formula  symmetry  case  functional  remark  result
Pd4PtSb2  P4/mmm, No. 123  -  r2SCAN  -  Im ε_inter at ħω = 0.5 eV 52; Im ε_inter at ħω = 0.75 eV 26; Im ε_inter at ħω = 1 eV 20; Im ε_inter at ħω = 1.25 eV 21; Im ε_inter at ħω = 1.5 eV 22; Im ε_inter at ħω = 2 eV 23
Ca7Pd2Ag2  Imm2, No. 44  -  r2SCAN  -  Im ε_inter at ħω = 0.5 eV 68; Im ε_inter at ħω = 0.75 eV 41; Im ε_inter at ħω = 1 eV 39; Im ε_inter at ħω = 1.25 eV 28; Im ε_inter at ħω = 1.5 eV 17; Im ε_inter at ħω = 2 eV 6.6
diamond-cubic Si  -  vacancy-mediated Al diffusion on the Si sublattice, singly negative  HSE06  In r2SCAN, at the lowest form, the triplet lies only +0.06 eV from the closed shell before it relaxes, and it has a path only in the smaller cell  3D migration energy barrier Em 1.68 eV
Tl4OF2  I-42m  -  r2SCAN+rVV10  -  average electron effective mass 0.28 m₀
TaSe4  P4/mcc, No. 124  -  r2SCAN  -  real permittivity ε′ at 633 nm 12; imaginary part of the dielectric function at 633 nm 11
ZnInPS  R3m, No. 160  -  r2SCAN  -  convex hull distance ΔE_hull 67 meV/atom; cohesive energy 3.17 eV atom⁻¹; D_calc 4.40 g cm⁻³
Bi2FeGaO6  Cm, No. 8  -  HSE06  -  calculated min. direct gap 3.13 eV; calculated energy gap including spin-orbit interaction 2.86 eV
Ba2OBr2  Ibam, No. 72  -  r2SCAN+rVV10  -  square root of the a-axis mean-square displacement of Br at 298 K 0.163 Å; Br rms displacement from equilibrium along b, ⟨u_b²⟩^(1/2), at 298 K 0.148 Å; r.m.s. amplitude of thermal vibration of Br along the c-axis at T = 298 K 0.146 Å